Calculated properties

Task: estimate the r²SCAN+rVV10 result for Sn4TeS3 [Pm, no. 6] (at 300 K).
Answer: frequency at 50% cumulative lattice thermal conductivity for 100 nm grains 46 cm-1 and frequency at 90% cumulative lattice thermal conductivity for 100 nm grains 104 cm-1

Q: What does LDA (VWN) give for MoSi5C6 [P3m1, no. 156]?
A: The D(E) averaged from about 0.4 eV below to about 0.4 eV above EF is 0.185 states/eV per atom.

Q: What does r²SCAN+rVV10 give for a-Al0.62La0.29Si0.09O1.545 (remark: a learned potential made the glass; this method failed its lab check; its conductivities tend to be low)?
A: The κAF at 600 K is 1.06 W/m·K.

Task: estimate the DFT (r2SCAN) result for SrY2S3 [P-3m1, no. 164].
Answer: K0 80 GPa